We ran DFT-r2SCAN on AgCu3Zn4 (space group P4/mmm) (-0.75% uniaxial strain along [001]) and found that its lattice constant a is 3.985 Å, its lattice constant c is 6.664 Å, its density is 8.790 g/cm³, its mean distance to the nearest neighbour is 2.565 Å and its longest distance from Ag to its first shell of neighbours is 2.818 Å.
We ran DFT-r2SCAN on SmPtAs (space group P63/mmc) and found that its electrons per atom (filled shells, As 4p) is 3.8 and its band centre from the Fermi level (filled shells, As 4p) is -3.84 eV.
We ran r2SCAN+rVV10 on PaPb3Tl2Se6 (space group C2/m, No. 12) and found that its energy above hull is 16 meV/atom, its cohesive energy is 3.95 eV/atom, its density is 8.04 g/cm³ and its formation energy with spin-orbit coupling is -0.782 eV/atom.
When InZr4Sc (space group Cmmm, No. 65) is calculated with PET-MAD-S 1.6 (machine-learned potential), the lowest optical phonon at the zone centre (negative if imaginary) is 98.71 cm⁻¹.